With DFT (r2SCAN), we obtain for monoclinic Cu10Hg3Cd2Sn5S20 (space group C2, #5) a conventional cell volume of 1702 Å³ and a number of formula units Z of 2. With DFT (PBE), we obtain for layered hexagonal aluminum nitride (space group P63/mmc, #194) a conventional cell volume of 39.78 Å³ and a number of formula units Z of 2. With r2SCAN+rVV10, we obtain for CsK2Hg2Br7 (space group I4/mmm) a conventional cell volume of 833.0 Å³ and a number of formula units Z of 2. Calculations on rhombohedral Hf2Zr2VN5 (space group R-3m, #166) with PET-OMat-S (machine-learned potential) yield a conventional cell volume (hexagonal axes) of 340.7 Å³, a number of formula units Z of 3 and a volume per atom of 11.36 Å³. Calculations on HfZrO4 (HZO) (space group R-3m, #166) with DFT (PBEsol) yield a conventional cell volume (hexagonal axes, 18 atoms) of 192.4 Å³ and a volume per atom of 10.69 Å³. Calculations on monoclinic Sr2AlTe4 (space group P21/m, #11) with r2SCAN+rVV10 yield a conventional cell volume (Z = 2) of 466.1 Å³ and a volume per atom of 33.29 Å³. With DFT (r2SCAN), we obtain for hexagonal TiTaBe2B2 (space group P63/mmc, #194) a conventional cell volume of 117.4 Å³ and a number of formula units Z of 2. With DFT (r2SCAN), we obtain for orthorhombic lithium thioindate a conventional cell volume of 366.4 Å³ and a number of atoms in the cell of 16.